Computed values

According to r2SCAN+rVV10, the (13-3) surface of Al5Sb3Te3 (space group Cm) (remark: may be polar) has a surface energy per unit area of 0.7 J/m^2.
At the HSE06 hybrid DFT level, HfTiCo2Ge4 (space group P4mm) shows a volume per atom of 15 A^3/atom.